Within DFT (PBE), CrNiO4 (Cmcm, orthorhombic) (remark: other calculations of this phase find no net moment) is found to have a magnetic moment of 1.99 μB per formula unit.

TaHfLuO6 (C2/c, monoclinic) was studied in r2SCAN meta-GGA, where its magnetic moment equals 0.00 μB per formula unit.

Within r2SCAN+rVV10, CsIn3As2Te2 (I-4m2) is found to have a net moment of 0.00 μB/formula unit.

Within HSE06+D3, CdMg3Te4 (I-42m, tetragonal) is found to have a net magnetic moment of 0.00 μB/formula unit.

Within r2SCAN meta-GGA, MoAlK6O4F7 (P3m1, trigonal) is found to have a magnetic moment of 0.00 μB per formula unit.

Zr2NiO5 (Cmcm, orthorhombic) was studied in r2SCAN meta-GGA, where its net magnetic moment equals 0.00 μB/formula unit.

Within DFT (PBEsol), Mo2Ba3O7 (I4/mmm, tetragonal) is found to have a magnetic moment per formula unit of 0.00 μB.

Within r2SCAN+rVV10, PbGeTeSe (Pmn2_1, orthorhombic) is found to have a magnetic moment of 0.00 μB/formula unit.

ScTi2AlO6 (R3) was studied in HSE06 hybrid DFT (remark: another spin order may be lower), where its total magnetic moment equals 2.0 μB per formula unit.

Within r2SCAN meta-GGA, LaCdPb (P-62m) is found to have a total magnetic moment of 0.00 μB per formula unit.

Pd3MnO6 (Cmmm, orthorhombic) was studied in r2SCAN+U, where its magnetic moment equals 0.00 μB/formula unit.

Within HISS, In2Co3B2 (Cmmm, orthorhombic) (remark: another spin order may be lower) is found to have a net moment of 4.43 μB per formula unit.